DFT results

Formula, Space group, Theory, Result
Pd-Au-Cu compound PdAu5Cu4, No. 65, HSEsol, unit cell volume 290.7 Å³; number of atoms in the cell 20; volume per atom 14.54 Å³
Ta-Mo-Cu-Al compound Ta2MoCu6Al3, No. 65, HSEsol+SOC, unit cell volume 320.1 Å³; number of atoms in the cell 24
Ge2Sb2S5, No. 8, DFT-LDA, volume of the conventional unit cell (18 atoms) 394.9 Å³
Ta3MnRu4, Pmmm, r2SCAN meta-GGA, unit-cell volume (Z = 1) 122.4 Å³; volume per atom 15.30 Å³
PaSiTe, No. 51, r2SCAN meta-GGA, unit cell volume (12 atoms) 300.0 Å³
C18H11F5, No. 2, r²SCAN+rVV10, conventional cell volume (Z = 2) 667.8 Å³
YRhBC, P4/nmm, DFT (PBEsol), cell volume 103.6 Å³; number of formula units Z 2; volume per atom 12.95 Å³
samarium nickel silicide (SmNiSi3), No. 65, DFT (PBE), volume of the unit cell (20 atoms) 338.0 Å³
ordered Ga0.5Al0.5P, No. 115, DFT (PBE), unit-cell volume 168.9 Å³; number of atoms in the cell 8
BaZrB2O6, No. 148, r2SCAN meta-GGA, volume of the unit cell (hexagonal axes) 394.5 Å³; number of atoms in the cell 30
In4NP3, No. 8, SOGGA, unit cell volume 357.3 Å³; number of atoms in the cell 16
Sr-Ag-Al compound SrAg2Al3, No. 191, DFT (PBEsol), volume of the unit cell (6 atoms) 118.6 Å³
Sc2SiO5, No. 36, DFT (PBE), volume of the unit cell (Z = 4) 375.4 Å³
ilmenite-type TiZnO3, No. 148, rigid-ion Morse (force field), "volume of the conventional unit cell (hexagonal axes, 30 atoms) 310.7 Å³"
francium yttrium selenide (FrYSe2), No. 166, MS0, conventional cell volume (hexagonal axes) 403.7 Å³; number of atoms in the cell 12; volume per atom 33.65 Å³
B2 ZnAu, No. 221, DFT-LDA, unit cell volume 29.79 Å³; number of formula units Z 1; volume per atom 14.90 Å³